zinc-blende Si₀.₅Ge₀.₅, Hᵢ-V_Ge pair, an ordered alloy / HSE (remark: v_Ge–H_i(0) can rearrange into a lower defect) / net spin moment at charge 0 1 μ_B